Computed values

- rhombohedral In₂S₄Zn (No. 160): r2SCAN+rVV10 unit cell volume (hexagonal axes, 21 atoms) 476.9 Å³, volume per atom 22.71 Å³
- rhombohedral CdMg₃STe₃ (No. 160): rSCAN unit cell volume (hexagonal axes, 24 atoms) 744.6 Å³
- tetragonal AsCdOPr (No. 129): HSE06+D3 unit cell volume (8 atoms) 155.4 Å³
- monoclinic MoN₅Nb₃ (No. 8): r²SCAN unit cell volume 200.0 Å³, number of atoms in the cell 18
- CsRbInBiI6 (F-43m): LDA unit cell volume (Z = 4) 1794 Å³
- cubic CaHfPt₂ (No. 225): r²SCAN unit cell volume 304.3 Å³, number of atoms in the cell 16
- hexagonal HgMg₃ (No. 194): PBE unit cell volume 170.3 Å³, number of formula units Z 2
- K2AlTlTe4 (I-42m): PET-OMAD-S+D3(BJ) (machine-learned potential) unit cell volume (16 atoms) 479.2 Å³, volume per atom 29.95 Å³
- monoclinic Bi₅Sb₃ (No. 8): r2SCAN+rVV10 unit cell volume 541.9 Å³, number of formula units Z 2
- BaAlZn2 (Fm-3m): r²SCAN unit cell volume (16 atoms) 374.6 Å³
- orthorhombic LiS₄Sc₃ (No. 65): r²SCAN unit cell volume (16 atoms) 281.4 Å³
- triclinic As₂PPb₂SbZn₂ (No. 1): r²SCAN unit cell volume (16 atoms) 438.5 Å³
- monoclinic HfS₂Se₂Ti (No. 6): PBE+D3(BJ) unit cell volume 126.7 Å³, number of formula units Z 1, volume per atom 21.11 Å³
- L12 CoNi₃: EAM (force field) unit cell volume 43.84 Å³, number of formula units Z 1
- orthorhombic Cu₂SiTe₄Zn (No. 31): HSE06 unit cell volume 431.0 Å³, number of atoms in the cell 16
- PrOS (Cmce): PBE unit cell volume 461.5 Å³, number of atoms in the cell 24, volume per atom 19.23 Å³